Simulation summary

NaY(CO3)2 (space group C2/c, no. 15); r2SCAN; average QTAIM atomic volume of Na: 9.4 Å3; average QTAIM atomic volume of Y: 12.0 Å3; average QTAIM atomic volume of C: 3.2 Å3; average QTAIM atomic volume of O: 15.7 Å3